Simulation summary

Formula & Space group & Functional & Result \\
\hline
BaAg$_2$Pb & R-3m & DFT-PBEsol & cell volume (hexagonal axes) 345.5 Å³; number of formula units Z 3 \\
Sc$_3$AlAs$_4$S$_{16}$ & I-4 & DFT (LDA) & cell volume 1071 Å³; number of formula units Z 2 \\
CaTi2O4-type MgCr$_2$O$_4$ & - & DFT-r2SCAN & cell volume (28 atoms) 260.4 Å³ \\
GaBAs$_2$ & R-3m & DFT-PBEsol & cell volume (hexagonal axes) 185.4 Å³; number of formula units Z 3 \\
CrIrSe & Cmcm & vdW-DF2 & cell volume 240.9 Å³; number of atoms in the cell 12; volume per atom 20.07 Å³ \\
Mg2ScCr3O6(CO3)2 & P1 & DFT-r2SCAN & cell volume 201.6 Å³; number of formula units Z 1 \\
PtAg$_2$ & P-3m1 & MACE-MPA-0 (machine-learned potential) & cell volume 50.55 Å³; number of atoms in the cell 3; volume per atom 16.85 Å³ \\
In$_3$AsS$_3$ & Cm & MACE-MPA-0 (machine-learned potential) & cell volume (14 atoms) 405.8 Å³ \\
ordered Ba$_{0.8}$Ca$_{0.2}$O & I4/m & vdW-DF3-opt2 & cell volume (20 atoms) 395.3 Å³ \\
CuAg$_5$As$_2$S$_8$ & C2 & DFT-HSE06 & cell volume (32 atoms) 708.1 Å³; volume per atom 22.13 Å³ \\
Ta$_5$CoSi$_2$ & P-4m2 & MS0 & cell volume 122.8 Å³; number of atoms in the cell 8 \\
SrRhTl3 & Pm-3m & DFT-r2SCAN & cell volume 144.8 Å³; number of atoms in the cell 5 \\